Li₄CrNbW₂O₁₂ (P1) by r²SCAN+U -> Neel temperature 4.1 K, magnetic transition temperature from mean-field theory (MFT) 10 K, Curie–Weiss temperature -18 K
V4O5F7 (P1) by r²SCAN+U -> Neel temperature 37 K, magnetic transition temperature from mean-field theory (MFT) 188 K, Curie–Weiss temperature 155 K, magnon energy bandwidth 200 meV, fastest spin-wave speed 5.2 km/s
Cr(SeO₃)F (P1̄) by r²SCAN+U -> Neel temperature 37 K, magnetic transition temperature from mean-field theory (MFT) 76 K, Curie–Weiss temperature -52 K, magnon energy bandwidth 15 meV, fastest spin-wave speed 6.3 km/s, slowest magnon speed 1.7 km/s
Gd₂(CN₂)₃ (R3̄c) by r2SCAN -> Neel temperature 6.5 K, magnetic transition temperature from mean-field theory (MFT) 10 K, Curie–Weiss temperature -9.1 K, magnon energy bandwidth 0.75 meV, fastest spin-wave speed 0.27 km/s
V₃Al (P4/mmm) by r2SCAN (remark: The state that began with all its spins parallel has lost its moments, and lies 89 meV per spin above this order in r2SCAN, which is far less than parallel spins do in the model. So its spins don't follow the model, and none of these values can be relied on) -> Neel temperature 1190 K, magnetic transition temperature from mean-field theory (MFT) 1670 K, magnon energy bandwidth 961 meV, fastest spin-wave speed 240 km/s, slowest magnon speed 140 km/s
NaFeS2 (C2/m) by r2SCAN -> Neel temperature 425 K, magnetic transition temperature from mean-field theory (MFT) 2090 K, Curie–Weiss temperature -2460 K, magnon energy bandwidth 248 meV, fastest spin-wave speed 100 km/s, slowest magnon speed 12 km/s
Ba₂RuIrO₆ (R3̄m) by r2SCAN -> Neel temperature 219 K, magnetic transition temperature from mean-field theory (MFT) 333 K, Curie–Weiss temperature -254 K, magnon energy bandwidth 64 meV, fastest spin-wave speed 41 km/s, slowest magnon speed 25 km/s
Ni(IO3)2·2H2O (Pbca) by r²SCAN+rVV10 -> Neel temperature 2.6 K, magnetic transition temperature from mean-field theory (MFT) 4.0 K, Curie–Weiss temperature -4.0 K, magnon energy bandwidth 1.0 meV, fastest spin-wave speed 0.70 km/s, slowest magnon speed 0.30 km/s; vs experiment: Néel temperature = 3.08 K (β, nuclear magnetic resonance); Ni(IO3)2(H2O)2 (phase not stated): Curie-Weiss temperature = -5 K
Sr₃Cr₂HfO₉ (C2) by r²SCAN+U -> Neel temperature 89 K, magnetic transition temperature from mean-field theory (MFT) 166 K, Curie–Weiss temperature 2.3 K, magnon energy bandwidth 73 meV, fastest spin-wave speed 14 km/s, slowest magnon speed 5.5 km/s
Ba₂Fe₂O₅ (Imma) by r2SCAN -> Neel temperature 663 K, magnetic transition temperature from mean-field theory (MFT) 1180 K, Curie–Weiss temperature -1120 K, magnon energy bandwidth 153 meV, fastest spin-wave speed 45 km/s, slowest magnon speed 31 km/s
Cs₂AuF₄ (P4/mmm) by r2SCAN -> Neel temperature 3.8 K, magnetic transition temperature from mean-field theory (MFT) 5.3 K, Curie–Weiss temperature -5.7 K, magnon energy bandwidth 2.7 meV, fastest spin-wave speed 1.6 km/s, slowest magnon speed 0.93 km/s
MgCoCl₄ (P2/m) by r²SCAN+U+rVV10 -> Neel temperature 4.0 K, magnetic transition temperature from mean-field theory (MFT) 13 K, Curie–Weiss temperature 3.6 K, magnon energy bandwidth 4.7 meV, fastest spin-wave speed 0.74 km/s
KFeF₄ (Cmcm) by r²SCAN+U -> Neel temperature 151 K, magnetic transition temperature from mean-field theory (MFT) 372 K, Curie–Weiss temperature -381 K, magnon energy bandwidth 38 meV, fastest spin-wave speed 17 km/s; vs experiment: Néel temperature = 137 K; KFeF4 (phase not stated): Curie-Weiss temperature = -250 K (approximate value)
Co₂PaReO₈ (Cmmm) by r²SCAN+U -> Neel temperature 23 K, magnetic transition temperature from mean-field theory (MFT) 46 K, Curie–Weiss temperature -60 K, magnon energy bandwidth 8.2 meV, fastest spin-wave speed 7.4 km/s, slowest magnon speed 1.9 km/s
LaBi3Cr4O12 (Pm) by r2SCAN -> Neel temperature 132 K, magnetic transition temperature from mean-field theory (MFT) 191 K, Curie–Weiss temperature -202 K, magnon energy bandwidth 35 meV, fastest spin-wave speed 13 km/s
MgFe₂F₆ (Pnnm) by r²SCAN+U -> Neel temperature 14 K, magnetic transition temperature from mean-field theory (MFT) 26 K, Curie–Weiss temperature -24 K, magnon energy bandwidth 3.7 meV, fastest spin-wave speed 1.2 km/s, slowest magnon speed 0.25 km/s
Mn(NO₃)₂ (Pa3̄) by r²SCAN+U -> Neel temperature 0.39 K, magnetic transition temperature from mean-field theory (MFT) 1.1 K, Curie–Weiss temperature -3.5 K, magnon energy bandwidth 0.23 meV
PaHfMoO₆ (P3̄1c) by r²SCAN+U -> Neel temperature 3.3 K, magnetic transition temperature from mean-field theory (MFT) 9.9 K, Curie–Weiss temperature -3.4 K, magnon energy bandwidth 2.0 meV, fastest spin-wave speed 0.75 km/s, slowest magnon speed 0.22 km/s
V₅Ge₂Si (I4/mcm) by r2SCAN (remark: The state that began with all its spins parallel has lost its moments, and lies 6.4 meV per spin above this order in r2SCAN, which is far less than parallel spins do in the model. So its spins don't follow the model, and none of these values can be relied on) -> Neel temperature 265 K, magnetic transition temperature from mean-field theory (MFT) 392 K, Curie–Weiss temperature -474 K, magnon energy bandwidth 382 meV, fastest spin-wave speed 130 km/s
Na2Fe(CO3)(SO4) (P21/m) by r²SCAN+U -> Neel temperature 3.0 K, magnetic transition temperature from mean-field theory (MFT) 9.5 K, Curie–Weiss temperature -10 K, magnon energy bandwidth 1.3 meV
TiCoIrGa (F4̄3m) by r2SCAN -> Neel temperature 455 K, magnetic transition temperature from mean-field theory (MFT) 601 K, magnon energy bandwidth 513 meV, fastest spin-wave speed 76 km/s
AlCrIrO6 (P42nm) by r2SCAN -> Neel temperature 223 K, magnetic transition temperature from mean-field theory (MFT) 295 K, Curie–Weiss temperature -275 K, magnon energy bandwidth 167 meV, fastest spin-wave speed 34 km/s
MnInPaO₆ (P312) by r²SCAN+U -> Neel temperature 3.1 K, magnetic transition temperature from mean-field theory (MFT) 5.5 K, Curie–Weiss temperature -12 K, magnon energy bandwidth 1.5 meV, fastest spin-wave speed 1.1 km/s, slowest magnon speed 0.32 km/s
InAl₂Br₈ (C2/m) by r²SCAN+rVV10 -> Neel temperature 51 K, magnetic transition temperature from mean-field theory (MFT) 79 K, Curie–Weiss temperature -87 K, magnon energy bandwidth 44 meV, fastest spin-wave speed 44 km/s, slowest magnon speed 13 km/s
Li₄CoPoO₆ (C2) by r²SCAN+U -> Neel temperature 4.0 K, magnetic transition temperature from mean-field theory (MFT) 5.4 K, Curie–Weiss temperature -3.6 K, magnon energy bandwidth 1.1 meV, fastest spin-wave speed 0.50 km/s, slowest magnon speed 0.23 km/s
ZnRuTeO₆ (P4₂nm) by r2SCAN -> Neel temperature 18 K, magnetic transition temperature from mean-field theory (MFT) 33 K, Curie–Weiss temperature -74 K, magnon energy bandwidth 12 meV, fastest spin-wave speed 5.1 km/s, slowest magnon speed 3.2 km/s
MgVCl4 (P2/m) by r²SCAN+U+rVV10 -> Neel temperature 18 K, magnetic transition temperature from mean-field theory (MFT) 69 K, Curie–Weiss temperature -73 K, magnon energy bandwidth 12 meV, fastest spin-wave speed 6.5 km/s, slowest magnon speed 1.0 km/s
ZnMnGa4S8 (P-4) by r2SCAN -> Neel temperature 12 K, magnetic transition temperature from mean-field theory (MFT) 22 K, Curie–Weiss temperature -31 K, magnon energy bandwidth 2.8 meV, fastest spin-wave speed 2.2 km/s, slowest magnon speed 0.49 km/s
pyroxene CaNiGe₂O₆ by r²SCAN+U -> Neel temperature 13 K, magnetic transition temperature from mean-field theory (MFT) 19 K, Curie–Weiss temperature -5.3 K, magnon energy bandwidth 6.6 meV, fastest spin-wave speed 2.3 km/s, slowest magnon speed 1.1 km/s
Sr2NiHfS5 (Cmc21) by r2SCAN -> Neel temperature 66 K, magnetic transition temperature from mean-field theory (MFT) 221 K, Curie–Weiss temperature -173 K, magnon energy bandwidth 69 meV, fastest spin-wave speed 38 km/s, slowest magnon speed 2.2 km/s
Sr₂CoMoO₆ (P2₁/c) by r²SCAN+U -> Neel temperature 28 K, magnetic transition temperature from mean-field theory (MFT) 44 K, Curie–Weiss temperature -48 K, magnon energy bandwidth 8.0 meV, fastest spin-wave speed 5.5 km/s; vs experiment: Sr2CoMoO6 (perovskite, I4/m): Néel temperature = 36 K
La2CoPdO6 (P21/c) by r²SCAN+U -> Neel temperature 32 K, magnetic transition temperature from mean-field theory (MFT) 46 K, Curie–Weiss temperature -46 K, magnon energy bandwidth 8.6 meV, fastest spin-wave speed 5.9 km/s, slowest magnon speed 4.3 km/s